{"compound": "tetragonal ZrTaN", "space_group": "P4/nmm, No. 129", "method": "r2SCAN", "formation energy from the elements [eV per atom]": -1.3}